Sc3Pd2Pt (P4/mmm, tetragonal) | DFT (PBEsol) | conventional cell volume: 104.3 Å³ | number of atoms in the cell: 6 | volume per atom: 17.38 Å³
Li4ZrTiSi2O10 (P4mm, tetragonal) | LAK | unit cell volume: 191.8 Å³ | number of formula units Z: 1